| crystal | symmetry | functional | me* (DOS) [mₑ] | NC (300 K) [cm^-3] | energy separation to the next conduction band [eV] | hole mass [mₑ] | hole DOS mass mdh [mₑ] | hole effective density of states (Nv) at 300 K [cm^-3] |
|---|---|---|---|---|---|---|---|---|
| double half-Heusler InNi2Ti2Sb | - | r²SCAN | 1.9 | 6.6e+19 | 0.00 | 1.5 | 5.5 | 3.2e+20 |
| Sr2Sb2O5 | Pnma | r²SCAN | 1.7 | 5.8e+19 | 0.00 | 0.93 | 2.1 | 7.6e+19 |
| rubidium sodium rhodium chloride Rb2NaRhCl6 | P-3m1 | r2SCAN+rVV10 | 4.6 | 2.4e+20 | 0.31 | 5.5 | 8.6 | 6.3e+20 |
| C16H18O8Zn | C2 | r2SCAN+rVV10 | 6.5 | 4.2e+20 | 0.08 | 6.5 | 9.3 | 7.2e+20 |